SnBr2 (P42/mnm)
functional: PET-OMAD-S (machine-learned potential)
volume of the unit cell (6 atoms): 212.1 Å³

GeHfN₄Si (Cm, no. 8)
functional: GGA-PBE
conventional cell volume (Z = 4): 318.9 Å³